Simulation summary

Crystal	Space group	System	Theory	Remark	Result
F1 Ga1 S1	-	2D sheet	hybrid DFT (HSE06)	-	electron affinity 4.24 eV
orthorhombic MgSiN₂(100) slab	-	N termination above MgSi, N and N, from the bulk band edges	hybrid DFT (HSE06)	-	surface electron affinity 0.67 eV
Ag1 F5 Sn1(100) slab	C2/c	F termination above F and AgSnF, from the bulk band edges	DFT (r2SCAN)	-	surface electron affinity 6.00 eV
As1 Ca2 H1(100) slab	P4/nmm	10.9 Å film	hybrid DFT (HSE06)	-	surface electron affinity 1.49 eV
GdTa3O9	P21/m	(10-2) surface, ending in 2 O over 2 O and O, from the bulk band edges	hybrid DFT (HSE06)	-	surface electron affinity 3.75 eV
Ca2BeSi2O7	P-421m	(110) surface, ending in Ca over 2 O, from the bulk band edges	hybrid DFT (HSE06)	-	surface electron affinity -0.04 eV
beta-PtI₂(100) slab	-	I termination above Pt, I and I, from the bulk band edges	r2SCAN+rVV10	-	surface electron affinity 4.33 eV
F4 Ir1(010) slab	Fdd2	a half layer of F termination above a half layer of F and Ir, from the bulk band edges	hybrid DFT (HSE06)	-	surface electron affinity 7.46 eV
Cu4 K2 Se9 Y4(001) slab	C2/m	Cu termination above Se, from the bulk band edges	hybrid DFT (HSE06)	-	surface electron affinity 3.73 eV
Bi1 Ga1 O6 Te1(10-10) slab	P312	Ga termination above 2 O, from the bulk band edges	hybrid DFT (HSE06)	-	surface electron affinity 3.58 eV
Ba4 Hf1 O12 Ti3(100) slab	I4mm	HfTi₃O₈ termination above Ba₄O₄, from the bulk band edges	hybrid DFT (HSE06)	-	surface electron affinity 3.62 eV
Ba2 La1 O6 Ta1(11-1) slab	C2/m	O termination above 2 Ba, from the bulk band edges	DFT (r2SCAN)	-	surface electron affinity -0.08 eV
Pb3 Sn1 Te4(010) slab	Pmn2₁	2 Te termination above 2 Pb, from the bulk band edges	r2SCAN+rVV10	-	surface electron affinity 3.65 eV
SrBiO3	P21/c	(001) surface, ending in 2 O over 2 Bi, from the bulk band edges	DFT (r2SCAN)	-	surface electron affinity 4.17 eV
Cl1 Cr1 S1	-	2D sheet, two layers, parallel, Cl over Cr	DFT (LDA)	doubtful	electron affinity 5.69 eV
Pb7 Se6 Te1(100) slab	C2/m	13.6 Å film	r2SCAN+SOC	-	surface electron affinity 3.95 eV
K2 Se3 Sn1(110) slab	P-1	K termination above Se, from the bulk band edges	hybrid DFT (HSE06)	-	surface electron affinity 2.65 eV
Cl4 Pa1(001) slab	I4₁/amd	11.2 Å film	HISS	-	surface electron affinity 3.59 eV
HgCdO2	R-3m	(10-14) surface, ending in O over HgCd, from the bulk band edges	DFT (r2SCAN)	-	surface electron affinity 5.66 eV
Nb2 Pd3 S8(110) slab	Pbam	Pd termination above S, S and Nb, from the bulk band edges	DFT (r2SCAN)	-	surface electron affinity 4.90 eV
Mn1 O6 Sr2 W1(001) slab	P2₁/c	a half layer of Sr termination above O, from the bulk band edges	r2SCAN+U	-	surface electron affinity 0.78 eV
Ge2 Sn1(100) slab	C2/m	12.6 Å film, hydrogen-capped	PBEsol+D3(BJ)	-	surface electron affinity 3.90 eV
Ag1 F4 K1(112) slab	I4/mcm	F termination above 2 F, from the bulk band edges	hybrid DFT (HSE06)	-	surface electron affinity 6.07 eV
As1 F1 Sr1 Zn1	-	slab cut parallel to the (100) plane, about 8 Å thick, with Sb for the outermost As	HSEsol	-	electron affinity 2.55 eV